We ran DFT (r2SCAN) on trigonal PdAu2Zn7 [No. 156] and found that its palladium 4d occupation number per atom is 9.6, its mean energy of the filled palladium 4d states measured from the Fermi level is -3.37 eV, its gold 5d occupation number per atom is 9.8, its mean energy of the filled gold 5d states measured from the Fermi level is -5.08 eV, its zinc 3d occupation number per atom is 10 and its mean energy of the filled zinc 3d states measured from the Fermi level is -7.67 eV. We ran DFT (r2SCAN) on tetragonal Y2MgAu3Ga4 [No. 115] and found that its electronic density of states at the Fermi level N(E_F) is 0.43 per eV per atom. We ran r2SCAN+rVV10 shifted to the HSE06 gap on monoclinic SnSe5 [No. 12] and found that its calculated absorption onset relative to the band gap is 0.76 eV, its photon energy at which the direct absorption coefficient reaches 10 μm⁻¹ is 1.77 eV, its direct optical absorption coefficient α at λ = 589 nm is 44 per μm and its theoretical maximum power conversion efficiency of a 0.5 μm thick solar cell from direct absorption is 12.6 %. When trigonal Cs3Cd2SnCl9 [No. 164] is calculated with hybrid DFT (HSE06), the calculated energy band gap is 2.29 eV. When ZnCo3Ge2 [P6/mmm] is calculated with MACE-MPA-0 (machine-learned potential), the lowest optical phonon frequency at Γ (imaginary shown as negative) is 92.05 1/cm. We ran DFT (r2SCAN) on orthorhombic WFe6Al5 [No. 65] and found that its resistivity–mean free path product along the worst axis is 36.5 ×10⁻¹⁶ Ω m². When monoclinic Pm2MgTiO6 [No. 14] is calculated with DFT (r2SCAN), the electron effective mass m_e* along the b direction is 1.7 m_0, the electron mass 8° off the c-axis is 4.0 m_0 and the effective electron mass at 8° to the a* axis is 7.9 m_0. When orthorhombic NaZnMoO4(OH) [No. 62] is calculated with DFT (r2SCAN), the hydrogen 1s occupation number per atom is 0.3 and the band center ε_1s − E_VBM of occupied H states is -6.04 eV. We ran DFT (r2SCAN) on tetragonal BaPdPtGe2 [No. 119] and found that its ⟨q_Bader⟩(Ba) is 1.35 e, its ⟨q_Bader⟩(Pd) is -0.49 e, its ⟨q_Bader⟩(Pt) is -0.94 e and its ⟨q_Bader⟩(Ge) is 0.04 e. We ran r2SCAN and r2SCAN+rVV10 on orthorhombic V2MoO8 [No. 35] and found that its largest purely electronic Pockels coefficient r_el is 3.55 pm/V. When SbSiTe3 [R-3] (temperature: 600, bands: hse06, doping: 19) is calculated with r2SCAN's bands fitted to HSE06's (with spin-orbit coupling), the HSE06+SOC band gap of the bands used (negative for band overlap) is 0.66 eV. When cubic Mg2SiO4 [No. 227] is calculated with AM05, the lowest optical phonon frequency at Γ (imaginary shown as negative) is 200.3 1/cm, the ε_∞ (isotropic average) is 3.039, the polarization-averaged long-wavelength refractive index is 1.743 and the Δn (n_e − n_o) is 0.000. When Mg2SiO4 (forsterite) is measured, the refractive index is 1.67 (at 589 nm, single value for birefringent crystal). When Mg2SiO4 (forsterite, Pnma) is measured, the size of the birefringence is 0.035 (at 589 nm). When cubic AlP is calculated with r2SCAN+D3(BJ)-ATM, the ε_∞ (isotropic average) is 7.315, the polarization-averaged long-wavelength refractive index is 2.705 and the Δn (n_e − n_o) is 0.000. As measured, AlP (F-43m) has an electronic permittivity of 7.5 (300 K) and a refractive index of 3 (zincblende, 298 K). When the (11-20) surface of NaMo3Se3 [P63/m] (ending in Se (out of MoSe) over Se, Mo (out of MoSe) and Mo) is calculated with DFT (r2SCAN), the vertical relaxation of surface selenium (negative towards the centre of the slab) is -0.01 Å. When monoclinic BiHgSbS4 [No. 12] is calculated with r2SCAN+rVV10, the band center ε_5s − E_VBM of occupied Sb states is -7.96 eV, the antimony 5p occupation number per atom is 2.3, the sulfur 3p occupation number per atom is 4.7 and the band center ε_3p − E_VBM of occupied S states is -2.45 eV. When tetragonal W3Al4 [No. 139] is calculated with DFT (r2SCAN), the imaginary part of the interband dielectric function at 3 eV is 16 and the imaginary part of the interband dielectric function at 5 eV is 19. We ran hybrid DFT (HSE06) on an indium-site vacancy in monoclinic Ba3In2P4 [No. 15] (remark: further charges may be stable) and found that its E(+/3+) - E_VBM is 0.30 eV, its E_CBM - E(+/3+) is 1.52 eV, its E(-/+) - E_VBM is 0.84 eV, its E_CBM - E(-/+) is 0.98 eV, its E(3-/-) - E_VBM is 1.09 eV and its E_CBM - E(3-/-) is 0.73 eV. When monoclinic NiPt2Sn4 [No. 12] is calculated with DFT (r2SCAN), the imaginary part of the interband dielectric function at 0.5 eV is 68, the imaginary part of the interband dielectric function at 0.75 eV is 60, the imaginary part of the interband dielectric function at 1 eV is 48, the imaginary part of the interband dielectric function at 1.25 eV is 39, the imaginary part of the interband dielectric function at 1.5 eV is 27 and the imaginary part of the interband dielectric function at 2 eV is 20. When tetragonal HoCr2Si2 [No. 139] is calculated with DFT (r2SCAN), the largest local spin moment inside an atomic sphere, neglecting 4f moments is 2.83 Bohr magnetons. When NiMn2O8 [P-3] is calculated with r2SCAN+U+rVV10 (remark: without LO-TO splitting), the highest-frequency Γ mode without LO–TO splitting is 1049 1/cm. We ran DFT (r2SCAN) on orthorhombic LaZn [No. 63] and found that its La 5d partial density of states at the Fermi level per eV per La atom is 1.33, its La 4f partial density of states at the Fermi level per eV per La atom is 0.13 and its Zn 3d partial density of states at the Fermi level per eV per Zn atom is 0.013. We ran DFT (r2SCAN) on tetragonal Ca4PtAu [No. 123] and found that its imaginary part of the interband dielectric function at 0.5 eV is 23, its imaginary part of the interband dielectric function at 0.75 eV is 27, its imaginary part of the interband dielectric function at 1 eV is 25, its imaginary part of the interband dielectric function at 1.25 eV is 22, its imaginary part of the interband dielectric function at 1.5 eV is 26 and its imaginary part of the interband dielectric function at 2 eV is 16. When monoclinic K2LiCu2Cl6 [No. 12] is calculated with r2SCAN+U+rVV10, the volume per atom is 24.1 Å^3/atom. We ran hybrid DFT (HSE06) on In4Al3Sb7 [R3m] (+3% biaxial strain in the (0001) plane) and found that its volume per atom is 34.0 Å^3/atom.